formula & space group & system & functional & result \\
\hline
P63/mmc BN(0001) on P4/mbm RbAlF4(100) & - & - & r2SCAN+rVV10 & work of separation (WoS) 0.253 J m-2; minimum interfacial distance 2.72 Å; interface dipole 0.0777 eV \\
ZrTi2Rh & P4/mmm & - & DFT-r2SCAN & bulk modulus K 134 GPa \\
stillwellite-type PrGeBO$_5$ & P3$_1$ & for T = 300 K & DFT-r2SCAN & κ$_L$ along a 2.9 W/(m·K); κ$_L$ along b 2.9 W/(m·K); κ$_{lat}$ (c axis) 5.0 W/(m·K) \\
Zr$_3$Sc$_3$Si$_2$P$_4$S$_{24}$Cl & P1 & - & DFT-r2SCAN & net magnetization 0.0 μB/atom \\
Ca4Se3 & R-3m & +1% biaxial strain in the (11-20) plane & DFT-r2SCAN & lattice parameter c 41.23 Å; crystallographic density D$_x$ 3.190 g/cc; ⟨d$_{NN}$⟩ 2.964 Å; shortest Se–neighbor distance in the first coordination shell 2.962 Å; largest Se–ligand distance in the first coordination shell 2.989 Å; perpendicular strain ε$_⊥$ along the (11-20) normal -0.568 % \\
Mg$_5$SSe$_4$ & Immm & +2.4% axial strain in the [010] direction & DFT-r2SCAN & a 3.804 Å; lattice constant b 5.544 Å; lattice parameter c 19.04 Å; crystallographic density D$_x$ 3.884 g/cc; ⟨d$_{NN}$⟩ 2.669 Å; shortest Se–neighbor distance in the first coordination shell 2.680 Å \\
Ca$_2$TlLiCl$_6$ & R3 & - & DFT-r2SCAN & non-SOC r2SCAN band gap 4.61 eV \\
GaCaSi & P6$_3$/mmc & - & DFT-r2SCAN & bare intraband plasma frequency ħω_p 3.56 eV; minimum unscreened ħω_p over polarizations 3.36 eV; lowest plasmon energy ħω_pl 13.98 eV; solar absorptance of an opaque sample 55 %; visible light transmittance of a 10 nm film 31 %; hyperbolic spectral bandwidth Δ(ħω) 0.00 eV \\